DFT results

Crystal; Symmetry; Case; Theory; Result
orthorhombic K4Cu4SeS3; Imm2; -; DFT-PBEsol; "isotropic aggregate VP 4.708 km s⁻¹; vt (polycrystal) 2.735 km s⁻¹; elastic Debye temperature θD 324.2 K"
orthorhombic Na3HF2; Immm; +0.8% [001] uniaxial strain; G0W0+BSE; "lowest direct exciton binding energy 1.950 eV; E_opt (first bright exciton) 7.364 eV; real part of the complex refractive index at 589 nm with excitonic effects 1.468"